Within DFT-r2SCAN, rhombohedral Cu₃Cr₈GeS₁₆ (R3m) is found to have a cell volume V (hexagonal axes) of 1458 Å³, a number of atoms in the cell of 84 and a volume per atom of 17.36 Å³.

Within r²SCAN+rVV10, ZrTi3Fe4H4 (Fmm2) (remark: doubtful: the cells may be in different spin or electronic states, so their differences needn't come from the stated change) is found to have a conventional cell volume of 464.3 Å³ and a number of atoms in the cell of 48.

Sr2Ni2As2N (C2/m) was studied in PET-OMat-S (machine-learned potential), where its conventional cell volume (14 atoms) equals 268.3 Å³.

Within r²SCANh, monoclinic Ba₂(SeO₃)(SeO₄) (P2₁/c) is found to have a unit cell volume (44 atoms) of 741.8 Å³.